Calculated properties

Formula, Symmetry, Method, Remark, Result
RhIr3S6, P-1, HSE06, -, cell volume (Z = 2) 311.0 Å³
Ca3Sr, Pm-3m, r2SCAN, -, cell volume 186.0 Å³; number of formula units Z 1; volume per atom 46.50 Å³
Ba2PdAu, Amm2, r2SCAN, -, cell volume 258.0 Å³; number of atoms in the cell 8
Tl3Tb2YTe6, C2/m, r2SCAN+rVV10, -, cell volume (Z = 2) 819.4 Å³
Bi2HgO5, Pbca, r2SCAN, -, cell volume 980.5 Å³; number of atoms in the cell 64
K2PtS2, Immm, LDA, -, cell volume 223.8 Å³; number of formula units Z 2
Ti2IrPd, Fm-3m, r2SCAN, -, cell volume 243.8 Å³; number of atoms in the cell 16
TiCrRu2Ir4, P4/mmm, PBEsol, -, cell volume 108.8 Å³; number of atoms in the cell 8
germanium selenide, P6_3mc, rev-vdW-DF2, -, cell volume (Z = 2) 114.2 Å³; volume per atom 28.55 Å³
C4N4O4Ge, P2_1/c, PET-MAD-S 1.6+D3(BJ) (machine-learned potential), -, cell volume 726.7 Å³; number of formula units Z 4
ordered CoGe0.5Si0.5, P2_1, MACE-MPA-0 (machine-learned potential), -, cell volume (8 atoms) 92.31 Å³
Bi2ScAlO6, P4/mmm, CHGNet 0.3.0 (machine-learned potential), -, cell volume 122.0 Å³; number of atoms in the cell 10; volume per atom 12.20 Å³
BaPAs, P2_1/m, LDA, doubtful: it relaxed to a cell whose proportions differ from the given one's by over 8%, cell volume 155.0 Å³; number of formula units Z 2
V2AlZn5, C222, r2SCAN, -, cell volume (16 atoms) 233.4 Å³; volume per atom 14.59 Å³
ZnAlAsSe, R3m, PBEsol+D3, -, "cell volume (hexagonal axes, Z = 3) 264.8 Å³"
titanium ditelluride, P6_3mc, rev-vdW-DF2, -, cell volume (6 atoms) 161.9 Å³
Ga5N2P3, Imm2, r2SCAN, -, cell volume 325.4 Å³; number of formula units Z 2; volume per atom 16.27 Å³
Pt2Zn4AlSi, P-6m2, PBEsol, -, cell volume 120.7 Å³; number of atoms in the cell 8; volume per atom 15.09 Å³
SrCd6Zn3Ag, P-6m2, PET-OMat-S (machine-learned potential), -, cell volume (Z = 1) 246.5 Å³
Cs4AgAuAs2, C2/m, r2SCAN+rVV10, -, cell volume 564.8 Å³; number of formula units Z 2
ThH2Cl2, R-3m, r2SCAN+rVV10, -, cell volume (hexagonal axes) 286.8 Å³; number of atoms in the cell 15
Ta6Nb5Rh, Immm, r2SCAN, -, cell volume (Z = 2) 421.0 Å³; volume per atom 17.54 Å³
Mo9PtTiCu, P4mm, MACE-MPA-0 (machine-learned potential), -, cell volume (Z = 1) 186.6 Å³
Ti2RuNiP2, I-42d, r2SCAN, -, cell volume (Z = 4) 352.5 Å³; volume per atom 14.69 Å³